1. titanium(III) oxide (No. 60), bands: r2scan, kelvin: 600: r²SCAN+DMFT on the frontier bands at 600 K, paramagnetic lasting local moment by DMFT on the frontier bands 1 μB